Computed values

Ca2Rh3ZnAs4 [P-4m2]
functional: DFT (r2SCAN)
unscreened plasma frequency: 4.08 eV
root-mean-square Fermi velocity: 4.68 ×10⁵ m/s
ρ·λ: 15.2 ×10⁻¹⁶ Ω m²
smallest intraband plasma frequency: 2.41 eV
largest principal value of ωp: 4.70 eV
ρλ along the most favorable axis: 11.7 ×10⁻¹⁶ Ω m²

Y2AgSe [R-3m]
functional: r2SCAN+rVV10
unscreened plasma frequency: 3.25 eV
root-mean-square Fermi velocity: 4.04 ×10⁵ m/s
ρ·λ: 20.4 ×10⁻¹⁶ Ω m²
smallest intraband plasma frequency: 3.04 eV
largest principal value of ωp: 3.36 eV
ρλ along the most favorable axis: 18.8 ×10⁻¹⁶ Ω m²

LaNi3Pt2 [Cmmm]
functional: DFT (r2SCAN)
unscreened plasma frequency: 3.92 eV
root-mean-square Fermi velocity: 3.86 ×10⁵ m/s
ρ·λ: 13.8 ×10⁻¹⁶ Ω m²
smallest intraband plasma frequency: 3.61 eV
largest principal value of ωp: 4.29 eV
ρλ along the most favorable axis: 10.9 ×10⁻¹⁶ Ω m²

Ca8RhAg2 [C2/m]
functional: DFT (r2SCAN)
unscreened plasma frequency: 3.13 eV
root-mean-square Fermi velocity: 4.04 ×10⁵ m/s
ρ·λ: 21.9 ×10⁻¹⁶ Ω m²
smallest intraband plasma frequency: 2.89 eV
largest principal value of ωp: 3.54 eV
ρλ along the most favorable axis: 18.0 ×10⁻¹⁶ Ω m²

ScCoNiIn [F-43m]
functional: DFT (r2SCAN)
unscreened plasma frequency: 3.83 eV
root-mean-square Fermi velocity: 4.83 ×10⁵ m/s
ρ·λ: 16.8 ×10⁻¹⁶ Ω m²

Sr6RhPt [P-31c]
functional: DFT (r2SCAN)
unscreened plasma frequency: 1.96 eV
root-mean-square Fermi velocity: 3.15 ×10⁵ m/s
ρ·λ: 42.7 ×10⁻¹⁶ Ω m²
smallest intraband plasma frequency: 1.86 eV
largest principal value of ωp: 2.15 eV
ρλ along the most favorable axis: 34.8 ×10⁻¹⁶ Ω m²

NiIr2Pt [Pmm2]
functional: DFT (r2SCAN)
unscreened plasma frequency: 5.81 eV
root-mean-square Fermi velocity: 3.89 ×10⁵ m/s
ρ·λ: 6.34 ×10⁻¹⁶ Ω m²
smallest intraband plasma frequency: 5.06 eV
largest principal value of ωp: 6.26 eV
ρλ along the most favorable axis: 5.64 ×10⁻¹⁶ Ω m²

La4COS2 [P2/m]
functional: DFT (r2SCAN)
unscreened plasma frequency: 3.56 eV
root-mean-square Fermi velocity: 5.20 ×10⁵ m/s
ρ·λ: 21.5 ×10⁻¹⁶ Ω m²
smallest intraband plasma frequency: 3.37 eV
largest principal value of ωp: 3.85 eV
ρλ along the most favorable axis: 18.7 ×10⁻¹⁶ Ω m²

La6TeSe2S3 [C2/m]
functional: r2SCAN+rVV10
unscreened plasma frequency: 3.07 eV
root-mean-square Fermi velocity: 4.86 ×10⁵ m/s
ρ·λ: 27.4 ×10⁻¹⁶ Ω m²
smallest intraband plasma frequency: 2.00 eV
largest principal value of ωp: 3.50 eV
ρλ along the most favorable axis: 21.1 ×10⁻¹⁶ Ω m²

YMn2PN [Cmcm]
functional: DFT (r2SCAN)
unscreened plasma frequency: 2.17 eV
root-mean-square Fermi velocity: 2.35 ×10⁵ m/s
ρ·λ: 26.7 ×10⁻¹⁶ Ω m²
smallest intraband plasma frequency: 1.37 eV
largest principal value of ωp: 2.51 eV
ρλ along the most favorable axis: 20.3 ×10⁻¹⁶ Ω m²

KYCu2Sb2 [P-3m1]
functional: r2SCAN+rVV10
unscreened plasma frequency: 2.22 eV
root-mean-square Fermi velocity: 4.95 ×10⁵ m/s
ρ·λ: 56.9 ×10⁻¹⁶ Ω m²
smallest intraband plasma frequency: 0.24 eV
largest principal value of ωp: 2.71 eV
ρλ along the most favorable axis: 38.2 ×10⁻¹⁶ Ω m²

AuBi2As [R3m]
functional: r2SCAN+rVV10
unscreened plasma frequency: 6.01 eV
root-mean-square Fermi velocity: 9.48 ×10⁵ m/s
ρ·λ: 14.1 ×10⁻¹⁶ Ω m²
smallest intraband plasma frequency: 5.49 eV
largest principal value of ωp: 6.92 eV
ρλ along the most favorable axis: 11.5 ×10⁻¹⁶ Ω m²

LaSc3Ag4 [P4/mmm]
functional: DFT (r2SCAN)
unscreened plasma frequency: 3.95 eV
root-mean-square Fermi velocity: 4.20 ×10⁵ m/s
ρ·λ: 14.0 ×10⁻¹⁶ Ω m²
smallest intraband plasma frequency: 3.53 eV
largest principal value of ωp: 4.15 eV
ρλ along the most favorable axis: 13.0 ×10⁻¹⁶ Ω m²

PuRh2Au [P4/mmm]
functional: DFT (r2SCAN)
unscreened plasma frequency: 4.72 eV
root-mean-square Fermi velocity: 4.40 ×10⁵ m/s
ρ·λ: 12.1 ×10⁻¹⁶ Ω m²
smallest intraband plasma frequency: 4.38 eV
largest principal value of ωp: 4.88 eV
ρλ along the most favorable axis: 11.1 ×10⁻¹⁶ Ω m²

Sc5CuIn4 [P4/mmm]
functional: DFT (r2SCAN)
unscreened plasma frequency: 3.39 eV
root-mean-square Fermi velocity: 4.05 ×10⁵ m/s
ρ·λ: 19.1 ×10⁻¹⁶ Ω m²
smallest intraband plasma frequency: 2.52 eV
largest principal value of ωp: 3.76 eV
ρλ along the most favorable axis: 15.9 ×10⁻¹⁶ Ω m²

Pd3Pt6Ag [P-3m1]
functional: DFT (r2SCAN)
unscreened plasma frequency: 6.26 eV
root-mean-square Fermi velocity: 3.93 ×10⁵ m/s
ρ·λ: 6.13 ×10⁻¹⁶ Ω m²
smallest intraband plasma frequency: 4.05 eV
largest principal value of ωp: 7.11 eV
ρλ along the most favorable axis: 4.74 ×10⁻¹⁶ Ω m²